First-principles data

Formula	Symmetry	System	Theory	E_form [eV]
BaCd2P2	P-3m1	V(Cd)^{0} center, Cd-rich conditions	r²SCAN	2.33